DFT results

Formula  Symmetry  Method  Volume of the conventional unit cell (6 atoms) [Å³]
GdNaI₄  P2/m  HSE  260.4